r2SCAN predicts that In2Pt2CdMg (space group P-4m2, no. 115) (biaxial ε∥ = -2%, (001) plane) has a lowest optical phonon at the zone centre (negative if imaginary) of 77.74 cm⁻¹.
SevenNet-l3i5 (machine-learned potential) gives Ti6CSe2 (space group C2/m) a lowest optical phonon at the zone centre (negative if imaginary) of 96.09 cm⁻¹.
PBEsol gives Pt2Ge2TeS (space group P21) (at 20 GPa) a lowest optical phonon at the zone centre (negative if imaginary) of 93.03 cm⁻¹.
LDA gives 2H-tungsten ditelluride (under uniaxial strain of +1.6% in the [0001] direction) a lowest optical phonon at the zone centre (negative if imaginary) of 22.97 cm⁻¹.
HSE06 gives BiLiRb2 (space group Cmcm, no. 63) (biaxial ε∥ = +2%, (001) plane) a lowest optical phonon at the zone centre (negative if imaginary) of 39.72 cm⁻¹.
PBEsol predicts that Zr2Ge (space group I4/mcm, no. 140) has a lowest optical phonon at the zone centre (negative if imaginary) of 130.6 cm⁻¹ and an electrons' mean free path at 300 K of 8.852 nm.
LDA gives antimony monohydride (space group Ama2, no. 40) a lowest optical phonon at the zone centre (negative if imaginary) of 47.80 cm⁻¹.
HISS gives Zr2AgAuZn2 (space group P-6m2) a lowest optical phonon at the zone centre (negative if imaginary) of 87.48 cm⁻¹.
PBEsol gives Mg2Sc2MoWO8 (space group C2/m) (remark: not the ground state) a lowest optical phonon at the zone centre (negative if imaginary) of -364.3 cm⁻¹.
SG4 gives α-IrV (under uniaxial strain of -1.5% in the [100] direction) a lowest optical phonon at the zone centre (negative if imaginary) of 123.7 cm⁻¹.
PET-OMat-S (machine-learned potential) gives Ag4KCsRb2Se4 (space group C2/m, no. 12) a lowest optical phonon at the zone centre (negative if imaginary) of 33.85 cm⁻¹.